Calculated properties

We ran EAM (force field) on Ta3Au2 [I4/mmm] (remark: doubtful: it relaxed to a cell whose proportions differ from the given one's by over 8%) and found that its cell volume V (10 atoms) is 182.5 Å³.
When EuZn₂Sb₂ [P3̄m1, trigonal] is calculated with r2SCAN meta-GGA, the cell volume V (5 atoms) is 131.9 Å³ and the volume per atom is 26.38 Å³.
When BaNb₆O₁₆ [Amm2, orthorhombic] is calculated with r²SCAN+rVV10, the cell volume V (Z = 2) is 602.2 Å³.
We ran r²SCAN+SOC on Y₂ZnIn [Fm3̄m, cubic] and found that its cell volume V is 395.2 Å³ and its number of formula units Z is 4.